- Ru3Al2Si3 (P-1), self-trapped hole: r²SCAN (remark: no self-trapped carrier was found) polaron binding energy 0.00 eV
- monoclinic PbTi$_{3}$O$_{7}$ (No. 11), electron trapped by its own lattice distortion: r²SCAN polaron binding energy 0.26 eV, energy level below the conduction band minimum 0.68 eV, lattice distortion energy 0.42 eV
- tetragonal Ge$_{3}$O$_{4}$ (No. 135), electron trapped by its own lattice distortion: r²SCAN polaron binding energy 0.01 eV, energy level below the conduction band minimum 1.56 eV, lattice distortion energy 1.55 eV
- tetragonal BeAl$_{2}$SiN$_{4}$ (No. 121), electron trapped by its own lattice distortion: r²SCAN (remark: no self-trapped carrier was found) polaron binding energy 0.00 eV
- monoclinic Sr$_{2}$ZnWO$_{6}$, electron trapped by its own lattice distortion: r²SCAN (remark: The perfect crystal gains by a distortion that a defect or a carrier set off in another calculation, so it is probably unstable at 0 K, and these numbers are for the undistorted form) polaron binding energy 0.57 eV, energy level below the conduction band minimum 1.52 eV, lattice distortion energy 0.95 eV, hopping activation energy E$_{a}$ 0.18 eV
- alpha-SnSe (No. 62), hole self-trapping: r²SCAN+rVV10 (remark: no self-trapped carrier was found) polaron binding energy 0.00 eV
- Sr2ScGaS5 (Cmc21), self-trapped electron: r²SCAN (remark: no self-trapped carrier was found) polaron binding energy 0.00 eV
- Ba3SrO4 (Cmmm), self-trapped electron: r²SCAN (remark: no self-trapped carrier was found) polaron binding energy 0.00 eV
- tetragonal LaZnSbO (No. 129), electron trapped by its own lattice distortion: r²SCAN (remark: no self-trapped carrier was found) polaron binding energy 0.00 eV
- RbYS2 (R-3m), self-trapped hole: r²SCAN+rVV10 (remark: no self-trapped carrier was found) polaron binding energy 0.00 eV